According to r²SCAN+U, Ni₂GeF₈ [C2/m] has an electrons per atom (filled shells, Ni 3d) of 8.1, a band centre from the valence band top (filled shells, Ni 3d) of -1.54 eV, an electrons per atom (filled shells, Ge 4s) of 0.5, a band centre from the valence band top (filled shells, Ge 4s) of -8.03 eV, an electrons per atom (filled shells, Ge 4p) of 0.7 and a band centre from the valence band top (filled shells, Ge 4p) of -5.12 eV.